{"compound": "NiSb2O4", "space_group": "P42/mbc", "method": "PBE", "remark": "not the ground state", "unit cell volume [Å³]": 433.4, "number of atoms in the cell": 28}
{"compound": "Zr2HF", "space_group": "P-4m2", "method": "r2SCAN", "volume of the unit cell [Å³]": 58.01, "number of formula units Z": 1}
{"compound": "Chevrel-phase Mo6SnS8", "method": "PBE", "unit cell volume (hexagonal axes) [Å³]": 848.4, "number of atoms in the cell": 45}
{"compound": "pyrochlore Hg2Nb2O7", "method": "HSE06", "cell volume [Å³]": 1142, "number of atoms in the cell": 88, "volume per atom [Å³]": 12.98}